DFT results

Mo2TiTa (C2/m, monoclinic) was studied in EAM (force field), where its volume of the conventional unit cell equals 132.3 Å³, its number of formula units Z equals 2 and its volume per atom equals 16.54 Å³.

Pt3Ag2Cu (P-3m1) was studied in PET-OMAD-S (machine-learned potential), where its volume of the conventional unit cell (Z = 1) equals 89.36 Å³.

ordered Nb3Al0.5Ga0.5 (Pm-3, cubic) was studied in DFT-PBEsol, where its volume of the conventional unit cell equals 135.1 Å³, its number of atoms in the cell equals 8 and its volume per atom equals 16.88 Å³.

MoSiO5 (P2/c) was studied in r2SCAN+U+rVV10, where its volume of the conventional unit cell equals 331.2 Å³, its number of atoms in the cell equals 28 and its volume per atom equals 11.83 Å³.

Within MACE-MPA-0+D3(BJ) (machine-learned potential), Ca4Zn2N2AsP (Pm) is found to have a volume of the conventional unit cell of 183.4 Å³ and a number of atoms in the cell of 10.

Within MACE-MPA-0 (machine-learned potential), silver cobaltite (AgCoO2) (R-3m, rhombohedral) is found to have a volume of the conventional unit cell (hexagonal axes, 12 atoms) of 132.4 Å³ and a volume per atom of 11.03 Å³.

silicon chloride trifluoride (SiClF3) (R3m, rhombohedral) was studied in r2SCAN+rVV10, where its volume of the conventional unit cell (hexagonal axes, Z = 3) equals 291.8 Å³.

AgIrLa2 (P2_1/m, monoclinic) was studied in DFT-r2SCAN, where its volume of the conventional unit cell (8 atoms) equals 215.2 Å³.

Within PET-MAD-S 1.6 (machine-learned potential), InBSb2 (R3m, rhombohedral) is found to have a volume of the conventional unit cell (hexagonal axes) of 307.1 Å³ and a number of atoms in the cell of 12.

Within PET-OMAD-S (machine-learned potential), Ga2B2N3Sb (R3m, rhombohedral) is found to have a volume of the conventional unit cell (hexagonal axes, 24 atoms) of 278.6 Å³ and a volume per atom of 11.61 Å³.

Ga3IrEu2 (P6_3/mmc, hexagonal) was studied in DFT-r2SCAN, where its volume of the conventional unit cell (Z = 2) equals 237.8 Å³.

Al4GaInSb4P2 (Cm, monoclinic) was studied in DFT-r2SCAN, where its volume of the conventional unit cell (24 atoms) equals 649.2 Å³ and its volume per atom equals 27.05 Å³.

Within DFT-r2SCAN, LaRh2Zn5 (Immm) is found to have a volume of the conventional unit cell of 278.3 Å³ and a number of atoms in the cell of 16.

ThCe3Cs4Te8 (R-3m, rhombohedral) was studied in r2SCAN+rVV10, where its volume of the conventional unit cell (hexagonal axes) equals 2005 Å³, its number of formula units Z equals 3 and its volume per atom equals 41.77 Å³.

hcp Re (P63/mmc) was studied in BLYP, where its volume of the conventional unit cell (2 atoms) equals 31.06 Å³.

MoSiSb (P4/nmm) was studied in DFT (LDA), where its volume of the conventional unit cell (6 atoms) equals 102.6 Å³.

SnZr (P4/mmm, tetragonal) was studied in PET-OMAD-S (machine-learned potential), where its volume of the conventional unit cell equals 42.93 Å³ and its number of atoms in the cell equals 2.

Al3YC3 (P-31m, trigonal) was studied in DFT-r2SCAN, where its volume of the conventional unit cell equals 186.3 Å³, its number of formula units Z equals 2 and its volume per atom equals 13.31 Å³.

Within r2SCAN+rVV10, C12H24CoN18O10 (P-1) is found to have a volume of the conventional unit cell (Z = 1) of 622.7 Å³.

Within rev-vdW-DF2, NiSe4S2F2 (Cm, monoclinic) is found to have a volume of the conventional unit cell (18 atoms) of 367.3 Å³ and a volume per atom of 20.41 Å³.

Within rigid-ion Morse (force field), SrMgTi2O6 (I-42m) is found to have a volume of the conventional unit cell (Z = 2) of 226.7 Å³.

CuNiRuTa (Pmmm, orthorhombic) was studied in DFT-PBEsol, where its volume of the conventional unit cell (4 atoms) equals 52.09 Å³.

Within DFT-r2SCAN, InZn28 (I-43m, cubic) is found to have a volume of the conventional unit cell (58 atoms) of 863.6 Å³ and a volume per atom of 14.89 Å³.

Within OFR2, IrNi3As4S4 (P1, triclinic) is found to have a volume of the conventional unit cell (12 atoms) of 184.6 Å³.

scheelite-type bismuth orthoarsenate was studied in DFT-PBEsol, where its volume of the conventional unit cell equals 302.5 Å³ and its number of formula units Z equals 4.

Within HSEsol, MoNb3Ti4N4 (I4mm, tetragonal) is found to have a volume of the conventional unit cell of 291.1 Å³ and a number of atoms in the cell of 24.

Within r2SCAN+rVV10, C18H14Te (C2/c, monoclinic) is found to have a volume of the conventional unit cell of 1360 Å³, a number of formula units Z of 4 and a volume per atom of 10.30 Å³.

gray arsenic (R-3m, rhombohedral) was studied in DFT-PBEsol, where its volume of the conventional unit cell (hexagonal axes) equals 125.4 Å³ and its number of atoms in the cell equals 6.

Within r2SCAN+rVV10, MnLiSe2 (P3m1, trigonal) is found to have a volume of the conventional unit cell of 94.24 Å³ and a number of formula units Z of 1.

Within PBE+D3, rhombohedral dibismuth triselenide is found to have a volume of the conventional unit cell (hexagonal axes) of 435.8 Å³, a number of formula units Z of 3 and a volume per atom of 29.05 Å³.

PtGeO2 (R-3m) was studied in PET-OMat-S (machine-learned potential), where its volume of the conventional unit cell (hexagonal axes, Z = 3) equals 152.3 Å³.

Ga2Sr3Ge4 (C2/m, monoclinic) was studied in DFT-r2SCAN, where its volume of the conventional unit cell equals 452.5 Å³, its number of formula units Z equals 2 and its volume per atom equals 25.14 Å³.